First-principles data

r2SCAN meta-GGA gives Ca1 Mg1 S8 Tm5 (space group No. 71) a formation energy of -2.21 eV/atom.
PBEsol+DMFT gives L21 TaCo2Al a largest lasting moment of a d shell in the paramagnet of 0.490 μB, a largest instantaneous moment of a d shell of 1.456 μB and a mass enhancement of the quasiparticles of 1.885.
r2SCAN with HSE06 band edges gives the Ni_i defect in Ni2 O7 Sc2 (space group No. 227) (remark: further charges may be stable) a transition level below conduction band (+4/+3) of 1.67 eV and a transition level below conduction band (+3/+2) of 1.34 eV.
r2SCAN with spin–orbit coupling predicts that electrons in orthorhombic LaScO3 (space group No. 62) has a Seebeck coefficient at 300 K (doping 1e+18 per cm³) of -538 μV/K, a Seebeck coefficient at 300 K (doping 1e+19 per cm³) of -341 μV/K, a Seebeck coefficient at 300 K (doping 1e+20 per cm³) of -160 μV/K and a Seebeck coefficient at 300 K (doping 1e+21 per cm³) of -63 μV/K.
HSE06 hybrid DFT predicts that Ca1 O8 V2 Zr1 (space group No. 119) has a lattice constant a of 7.008 Å, a lattice constant c of 6.117 Å, a density of 3.993 g/cm³, a mean distance to the nearest neighbour of 1.787 Å and a shortest distance between two atoms of 1.692 Å.
r2SCAN meta-GGA predicts that Cd2 S2 Se1 Zn1 (space group No. 44) has a lowest optical phonon at the zone centre (negative if imaginary) of 47.75 cm⁻¹, a mean electronic relative permittivity of 5.840 and a long-wavelength refractive index (mean over directions) of 2.417.
r2SCAN meta-GGA predicts that Mg2Sn3O8 (space group C2/m) (at 600 K) has a frequency below which heat is carried (50%) of 65 cm-1 and a frequency below which heat is carried (90%) of 179 cm-1.
r2SCAN with HSE06 band edges gives the H_i defect in grossite CaAl4O7 (in the growth regime where the defect forms most readily) a formation energy with Fermi level at valence band top (charge +1) of -1.61 eV, a formation energy with Fermi level at valence band top (charge 0) of 3.09 eV and a formation energy with Fermi level at valence band top (charge -1) of 6.32 eV.
r2SCAN+rVV10 gives C18H18CuN8O16 (space group P-1) a volume of 9.6 Å³/atom.
r2SCAN with spin–orbit coupling predicts that holes in LaBiOSe2 (space group P4/nmm) (remark: The undoped crystal's own electrons and holes change the coefficient by 10 μV/K or more up to 10¹⁹ per cm³ at 600 K and up to 10²⁰ at 900 K, and the second set's often at heavier doping and lower temperature too. Those values, of which some even have their sign reversed, hang on the gap, and on giving electrons and holes the same relaxation time. r2SCAN usually makes a gap too narrow. HSE06 gives these bands a gap of 0.44 eV) has a Seebeck coefficient at 300 K (doping 1e+18 per cm³) of 485 μV/K, a Seebeck coefficient at 300 K (doping 1e+19 per cm³) of 291 μV/K, a Seebeck coefficient at 300 K (doping 1e+20 per cm³) of 100 μV/K and a Seebeck coefficient at 300 K (doping 1e+21 per cm³) of 50 μV/K.
PBEsol on HSE06 bands with spin–orbit coupling gives cinnabar (HgS) (space group P3221) (-4.5% biaxial strain in the (10-10) plane) an electron mobility at 300 K (mean over directions) of 54.22 cm²/(V s), an electron mobility at 300 K (in the strained plane, on average) of 59.20 cm²/(V s), an electron mobility at 300 K (normal to the strained plane) of 44.26 cm²/(V s), a hole mobility at 300 K (mean over directions) of 24.43 cm²/(V s), a hole mobility at 300 K (in the strained plane, on average) of 29.03 cm²/(V s) and a hole mobility at 300 K (normal to the strained plane) of 15.21 cm²/(V s). As measured, unstrained HgS (cinnabar (α, hexagonal), P3121) has an electron mobility of 45 cm²/(V s).
r2SCAN+U+rVV10 predicts that H6 N1 O6 P2 V1 (space group No. 36) has an electrons per atom (filled shells, P 3p) of 1.5, a band centre from the valence band top (filled shells, P 3p) of -6.82 eV, an electrons per atom (filled shells, O 2p) of 5.0 and a band centre from the valence band top (filled shells, O 2p) of -4.33 eV.
r2SCAN meta-GGA predicts that Co1 Ni2 (space group No. 71) has a shear modulus of 102 GPa and a Young's modulus of 266 GPa.
PET-MAD-S 1.6 (machine-learned potential) gives Cl1 F2 K1 (space group No. 194) a lowest optical phonon at the zone centre (negative if imaginary) of -30.08 cm⁻¹.
r2SCAN meta-GGA gives Ti6InC (space group R-3) a calculated band gap of 0.00 eV.
r2SCAN meta-GGA predicts that Sc8PtZn2 (space group C2/m) has a plasma frequency of 1.88 eV, a rms Fermi velocity of 1.87 ×10⁵ m/s, a resistivity times mean free path of 27.7 ×10⁻¹⁶ Ω m², a lowest plasma frequency of 1.71 eV, a highest plasma frequency of 2.15 eV and a resistivity times mean free path along best axis of 22.5 ×10⁻¹⁶ Ω m².